Calculated properties

r2SCAN+rVV10 gives Ta₂Ba₃S₇ (I4/mmm) a width of the photon-energy range with hyperbolic dispersion of 0.67 eV and a mean imaginary part of the interband dielectric function from 800 to 2500 nm of 5.6.
r2SCAN predicts that Cu₄Mg₄La₃ (Immm) has a width of the photon-energy range with hyperbolic dispersion of 0.00 eV and a mean imaginary part of the interband dielectric function from 800 to 2500 nm of 46.
r2SCAN predicts that PdSrSi₂ (Cmcm) has a width of the photon-energy range with hyperbolic dispersion of 0.00 eV and a mean imaginary part of the interband dielectric function from 800 to 2500 nm of 22.
r2SCAN gives GaZn₅Ag₆ (Cmmm) a width of the photon-energy range with hyperbolic dispersion of 0.00 eV and a mean imaginary part of the interband dielectric function from 800 to 2500 nm of 14.
r2SCAN predicts that ZnCuIrLa (R3m) has a width of the photon-energy range with hyperbolic dispersion of 0.00 eV and a mean imaginary part of the interband dielectric function from 800 to 2500 nm of 36.
r2SCAN predicts that Sn₄Pt₃RhBa₂ (P-4m2) has a width of the photon-energy range with hyperbolic dispersion of 0.00 eV and a mean imaginary part of the interband dielectric function from 800 to 2500 nm of 37.
r2SCAN predicts that CrW₄Ta₅ (P4/mmm) has a width of the photon-energy range with hyperbolic dispersion of 0.00 eV and a mean imaginary part of the interband dielectric function from 800 to 2500 nm of 27.
r2SCAN predicts that SnGaMg (I4mm) has a width of the photon-energy range with hyperbolic dispersion of 0.00 eV and a mean imaginary part of the interband dielectric function from 800 to 2500 nm of 45.
r2SCAN gives TiZr₆Sb₂ (P-62m) a width of the photon-energy range with hyperbolic dispersion of 0.00 eV and a mean imaginary part of the interband dielectric function from 800 to 2500 nm of 46.
r2SCAN predicts that PtInGa3 (P21/m) has a width of the photon-energy range with hyperbolic dispersion of 0.00 eV and a mean imaginary part of the interband dielectric function from 800 to 2500 nm of 58.
r2SCAN gives Ga₃In₄CuBa₂ (P-4m2) a width of the photon-energy range with hyperbolic dispersion of 0.00 eV and a mean imaginary part of the interband dielectric function from 800 to 2500 nm of 30.
r2SCAN gives Zn₂Au₃La₂ (Cmcm) a width of the photon-energy range with hyperbolic dispersion of 0.00 eV and a mean imaginary part of the interband dielectric function from 800 to 2500 nm of 50.
r2SCAN gives SrMg11Pt (C2/m) a width of the photon-energy range with hyperbolic dispersion of 0.00 eV and a mean imaginary part of the interband dielectric function from 800 to 2500 nm of 51.
r2SCAN predicts that AlAgY (C2/m) has a width of the photon-energy range with hyperbolic dispersion of 0.00 eV and a mean imaginary part of the interband dielectric function from 800 to 2500 nm of 37.
r2SCAN predicts that Zn₅Ca₆Si (Cmmm) has a width of the photon-energy range with hyperbolic dispersion of 0.00 eV and a mean imaginary part of the interband dielectric function from 800 to 2500 nm of 27.
r2SCAN gives GaPdLaCa (Amm2) a width of the photon-energy range with hyperbolic dispersion of 0.00 eV and a mean imaginary part of the interband dielectric function from 800 to 2500 nm of 39.
r2SCAN predicts that Ca5MgAu6 (Immm) has a width of the photon-energy range with hyperbolic dispersion of 0.00 eV and a mean imaginary part of the interband dielectric function from 800 to 2500 nm of 24.
r2SCAN predicts that AlTiSc (P6₃/mmc) has a width of the photon-energy range with hyperbolic dispersion of 0.00 eV and a mean imaginary part of the interband dielectric function from 800 to 2500 nm of 33.
r2SCAN predicts that Hf2AuAl (Amm2) has a width of the photon-energy range with hyperbolic dispersion of 0.00 eV and a mean imaginary part of the interband dielectric function from 800 to 2500 nm of 28.
r2SCAN gives Sc₂NSe (R-3m) a width of the photon-energy range with hyperbolic dispersion of 0.17 eV and a mean imaginary part of the interband dielectric function from 800 to 2500 nm of 3.7.
r2SCAN gives Sc5IrAg4 (P4/mmm) a width of the photon-energy range with hyperbolic dispersion of 0.00 eV and a mean imaginary part of the interband dielectric function from 800 to 2500 nm of 14.
r2SCAN predicts that CuZrMg₁₄ (Amm2) has a width of the photon-energy range with hyperbolic dispersion of 0.00 eV and a mean imaginary part of the interband dielectric function from 800 to 2500 nm of 76.
r2SCAN+rVV10 predicts that Sr2CaYTe4 (P2/m) has a width of the photon-energy range with hyperbolic dispersion of 0.00 eV and a mean imaginary part of the interband dielectric function from 800 to 2500 nm of 0.81.
r2SCAN gives Mg2Ni2Ga3 (C2/m) a width of the photon-energy range with hyperbolic dispersion of 0.00 eV and a mean imaginary part of the interband dielectric function from 800 to 2500 nm of 29.